Q: What does DFT-PBEsol give for In2AlP2As [#119]?
A: The electron effective mass is 0.08 electron masses.